compound, symmetry, system, functional, formation energy [eV per atom]
ordered RbIn0.5Ga0.5AsH, P3m1, "SL with (m, n) = (1, 1)", hybrid DFT (HSE06), -0.41
CrC3O6, Pnnn, -, r2SCAN+U+rVV10, -1.44
NaCdBi, F-43m, -, MACE-MPA-0 (machine-learned potential), -0.22
HgZn3Se4, R3m, -, DFT (r2SCAN), -0.67